Calculated properties

According to MACE-MPA-0+D3(BJ) (machine-learned potential), orthorhombic CsMg3ZnPAs2 [No. 25] has a bulk modulus of 29 GPa.